Simulation summary

| formula | symmetry | method | remark | energy difference ΔE with respect to the I$\bar{4}$ phase [meV per atom] |
|---|---|---|---|---|
| orthorhombic AlAsO$_{4}$ (aluminum orthoarsenate) | Cmmm, #65 | HSE06 hybrid DFT | doubtful: it includes the strain energy of another functional's geometry | 38.92 |